DFT results

Crystal; Space group; Method; Remark; Result
RbGdIn7Ga3Te12; C2; r2SCAN+rVV10; the magnetic order is undecided; magnetic moment per formula unit 7.00 μB
Mo3Sb; Pm-3n, No. 223; DFT (r2SCAN); -; magnetic moment 0.00 μB per formula unit
Ca6Mg2N; Fm-3m, No. 225; DFT (r2SCAN); the magnetic order is undecided; net magnetic moment 0.95 μB/formula unit
Zr6VIr5; Cmmm, No. 65; DFT (r2SCAN); -; net moment 0.00 μB/formula unit
NaAgAs2; Pna2_1, No. 33; DFT (r2SCAN); -; magnetic moment 0.00 μB per formula unit
FeNi21InSi6; F-43m, No. 216; DFT (PBE); another spin order may be lower; total magnetic moment 4.15 μB per formula unit
Heusler MnNi2Sb; Fm-3m; DFT (PBEsol); -; total spin moment 3.86 μB per formula unit
CaSc2FeS6; R-3; DFT (PBEsol); another spin order may be lower; total magnetic moment 1.90 μB per formula unit